Simulation summary

| Compound | Space group | Theory | Result |
|---|---|---|---|
| Li2SrAl2O2N2 | P42/m | r2SCAN+rVV10 | density 3.60 g cm⁻³; E_compound − E_competing phases 10 meV atom⁻¹; cohesive energy of the solid 5.19 eV per atom |
| tetragonal Sc3FePd2 | P4/mmm | r²SCAN | density 6.44 g cm⁻³ |